DFT results

Formula, Space group, Case, Theory, Remark, Result
CsTl2TeSe, P2_1/m, -, r²SCAN+rVV10, -, wavelength of the reflectance dip 530 nm; reflectance at the dip 25 %
CaMg3O4, Cmmm, -, DFT (r2SCAN), -, C44 119 GPa; C55 91.6 GPa; C66 123 GPa
HfCoC2, P4/nmm, -, MACE-MPA-0 (machine-learned potential), -, shear modulus (VRH average) 66.63 GPa; E_VRH 183.6 GPa; C11 386.6 GPa; C12 197.4 GPa; C13 150.7 GPa; C33 481.4 GPa
MgGeS3, Pnma, -, LAK, -, directional harmonic mean hole mass ⟨1/mh*⟩⁻¹ 0.494 m0; median energy of optical excitations 4.208 eV
NiPd3Se8, C2/m, -, r²SCAN+rVV10, -, "lightness (L*) 86; colour parameter a* -2; CIELAB b* (+ yellow, − blue) 2; chroma C* 2"
FeRhPd2, P4mm, -, DFT (r2SCAN), -, m(Fe) 3.39 μ_B; m(Rh) 0.95 μ_B
C10H18O3, P-1, -, r²SCAN+rVV10, -, electron effective mass along an axis tilted 14 degrees from [1−10] 2.5 m0; electron effective mass along an axis tilted 8 degrees from [110] 12 m0
ordered Hf0.5Zr0.5O2, Pc, "titanium–scandium defect pair (TiHf–ScHf), ordered alloy structure", DFT (r2SCAN), the host may rearrange around Sc_Hf–Ti_Hf(+2); the host may rearrange around Sc_Hf(+1), E_bind for (Sc_{Hf}–Ti_{Hf})^2+ from Sc_{Hf}^+ + Ti_{Hf}^+ (> 0 is attractive) -0.03 eV
VZrInAl, P4mm, -, DFT-LDA, doubtful, Fermi-surface average of vF 2.845 10⁵ m/s
LaFeMoC2, I-4m2, -, DFT (r2SCAN), -, average volume per atom 13.7 Å³ per atom
Sn4TeSe2S, P2/m, -, r²SCAN+rVV10, -, shear modulus μ 30.9 GPa; Young's modulus E 77.8 GPa; Poisson's ratio 0.26; D_calc 6.00 g cm⁻³; bulk modulus B 53.8 GPa; universal anisotropy index A^U 2.4
sigma-phase W2Os, -, -, DFT (r2SCAN), -, average volume per atom 15.4 Å³ per atom